{"compound": "ZrHfN2", "space_group": "P4/mmm", "method": "GGA-PBEsol", "shear modulus G [GPa]": 165, "modulus of elasticity in tension [GPa]": 414}
{"compound": "ThCr2Si2-type Ru2BaAs2", "method": "PET-OMAD-S (machine-learned potential)", "Voigt–Reuss–Hill shear modulus [GPa]": 38.88, "polycrystalline Young's modulus (Hill) [GPa]": 99.86, "second-order elastic constant C11 [GPa]": 158.7, "second-order elastic constant C12 [GPa]": 62.49, "second-order elastic constant C13 [GPa]": 56.29, "second-order elastic constant C33 [GPa]": 77.35}
{"compound": "Ga2Cr2V3", "space_group": "C2/m", "method": "r²SCAN", "maximum integrated spin magnetization within an atomic sphere [μB]": 2.09}
{"compound": "Nb2MgS6", "space_group": "C2/m", "method": "r²SCAN", "lowest optical phonon frequency at Γ (imaginary shown as negative) [cm^-1]": 65.87, "ε_∞ (isotropic average)": 6.692, "direction-averaged n(0)": 2.587}
{"compound": "AmMnOTe2", "space_group": "C2/m", "method": "r²SCAN", "saturation magnetization [T]": 1.05, "P(E_F) [%]": 92}
{"compound": "Al2Ir2Mn2TaZr", "space_group": "P-4m2", "method": "r²SCAN", "magnetization M [Bohr magnetons per atom]": 0.00}
{"compound": "Ba2ZnF6", "space_group": "P-3m1", "method": "DFT-LDA", "volume [Å^3/atom]": 13.4}
{"compound": "Ag2SeF6", "space_group": "C2/m", "method": "r²SCAN", "calculated E_g (direct) [eV]": 3.29}
{"compound": "VPdRb2S4", "space_group": "Fddd", "method": "r²SCAN+rVV10", "electronic density of states at the Fermi level N(E_F) [per eV per atom]": 0.40}
{"compound": "Sr2VO9P2", "space_group": "Cc", "method": "r²SCAN+U", "C44 [GPa]": 59.2, "C55 [GPa]": 76.2, "C66 [GPa]": 39.3, "C15 [GPa]": -17.7, "C25 [GPa]": 5.1, "C35 [GPa]": 2.7}
{"compound": "InPbSe2Br", "space_group": "P21/m", "method": "r²SCAN+rVV10", "hull distance [meV atom⁻¹]": 72, "cohesion energy [eV per atom]": 3.25, "density ρ [g/cm3]": 6.09, "formation energy with SOC [eV per atom]": -0.679}
{"compound": "BiCuSrSb", "space_group": "P4/nmm", "method": "r²SCAN+rVV10", "volume [Å^3/atom]": 26.9}